Calculated properties

Formula & Space group & Functional & Result \\
\hline
Fe-Ni-Zn compound FeNi2Zn & Fm-3m, no. 225 & r²SCAN & unit cell volume (Z = 4) 184.2 Å³ \\
Sc-Ru-Pd-Ga compound ScRuPdGa & F-43m, no. 216 & r²SCAN & unit cell volume 241.9 Å³; number of atoms in the cell 16 \\
actinium cobalt oxide AcCoO3 & Pm-3m, no. 221 & r²SCAN+U & unit cell volume 60.30 Å³; number of formula units Z 1 \\
sodium uranium neptunium sulfide NaUNpS4 & Imma, no. 74 & r²SCAN+rVV10 & unit cell volume 779.8 Å³; number of atoms in the cell 28 \\
δ-HfN & - & PET-OMat-S (machine-learned potential) & unit cell volume (8 atoms) 93.18 Å³ \\
La-Ni-Pt-In compound La2NiPt3In2 & P3m1, no. 156 & r²SCAN & unit cell volume 174.2 Å³; number of atoms in the cell 8 \\
Ta-Ni-Ir-Pt compound Ta3Ni4IrPt2 & C2/m, no. 12 & r²SCAN & unit cell volume 278.4 Å³; number of atoms in the cell 20; volume per atom 13.92 Å³ \\
CaAl2As2 & R-3m & r²SCAN+rVV10 & unit cell volume (hexagonal axes) 345.9 Å³; number of formula units Z 3; volume per atom 23.06 Å³ \\
B2NP & P3m1, no. 156 & GFN1-xTB (tight binding) & unit cell volume 35.88 Å³; number of atoms in the cell 4; volume per atom 8.969 Å³ \\
iron cobalt palladium phosphide FeCoPd2P2 & P-4m2, no. 115 & GGA-PBEsol & unit cell volume (Z = 1) 73.47 Å³ \\
In2PN & P-4m2, no. 115 & r²SCAN & unit cell volume 80.91 Å³; number of formula units Z 1 \\
Re4OsC2 & P63/mmc & r²SCAN & unit cell volume 166.5 Å³; number of atoms in the cell 14; volume per atom 11.89 Å³ \\
titanium tantalum niobium carbide Ti3Ta2NbC6 & C2/m, no. 12 & r²SCAN & unit cell volume 256.1 Å³; number of formula units Z 2 \\
In3AlNP2As & Pm, no. 6 & GGA-PBEsol & unit cell volume (8 atoms) 171.5 Å³ \\
mercury cadmium sulfide Hg2Cd3S5 & R3m, no. 160 & r²SCAN+D4 & unit cell volume (hexagonal axes) 760.7 Å³; number of formula units Z 3 \\
PdTlPS4 & I4/mcm, no. 140 & r²SCAN+rVV10 & unit cell volume (28 atoms) 747.0 Å³; volume per atom 26.68 Å³ \\
Mg6Ni5Rh & Cmmm & r²SCAN & unit cell volume (Z = 2) 332.2 Å³; volume per atom 13.84 Å³ \\
TlNaNiF4 & I4mm & GGA-PBEsol & unit cell volume 203.3 Å³; number of formula units Z 2 \\
In3AsSb2 & C2/m, no. 12 & r²SCAN & unit cell volume 658.9 Å³; number of atoms in the cell 24 \\
Mg4CuO5 & I4/m & MACE-MPA-0 (machine-learned potential) & unit cell volume (Z = 2) 193.0 Å³ \\
VO5As & P4/n, no. 85 & r²SCAN+U & unit cell volume (14 atoms) 167.4 Å³; volume per atom 11.96 Å³ \\
ReSi23O48 & P1, no. 1 & r²SCAN & unit cell volume (72 atoms) 1684 Å³; volume per atom 23.39 Å³ \\
Zn3MgTeS3 & R3m, no. 160 & r²SCANh & unit cell volume (hexagonal axes, 24 atoms) 541.2 Å³; volume per atom 22.55 Å³ \\
SbSeI & C2/m & LDA & unit cell volume (Z = 4) 370.6 Å³ \\
aluminum indium gallium oxide AlIn2GaO6 & R3, no. 146 & GGA-PBE & unit cell volume (hexagonal axes) 341.2 Å³; number of atoms in the cell 30 \\
barium titanium tin oxide Ba3Ti2SnO9 & Cmmm, no. 65 & SevenNet-0 (machine-learned potential) & unit cell volume (30 atoms) 409.3 Å³ \\
Re10OsC3N2 & P-6m2 & r²SCAN & unit cell volume (Z = 1) 186.4 Å³; volume per atom 11.65 Å³ \\
BiCuI4 & P4122 & r²SCAN+rVV10 & unit cell volume (Z = 4) 890.2 Å³ \\
Sc8K7SbSe18 & C2/m, no. 12 & r²SCAN+rVV10 & unit cell volume 1838 Å³; number of atoms in the cell 68; volume per atom 27.03 Å³ \\
gallium phosphide GaP & Pa-3, no. 205 & GGA-PBEsol & unit cell volume (Z = 8) 299.5 Å³; volume per atom 18.72 Å³ \\
indium gallium oxide InGaO3 & Pm-3m, no. 221 & r²SCAN & unit cell volume (Z = 1) 54.76 Å³; volume per atom 10.95 Å³ \\
calcium aluminum sulfide CaAl2S4 & I422, no. 97 & WC & unit cell volume (Z = 2) 296.6 Å³ \\